formula, symmetry, method, remark, maximum phonon frequency at Γ with the non-analytical term correction [cm⁻¹]
Ti3GeC2, P63/mmc, HSE06, "the same as without the splitting, since it is a metal in HSE06", 700
orthorhombic palladium diselenide, -, RPBE, it relaxed far from the starting structure, 250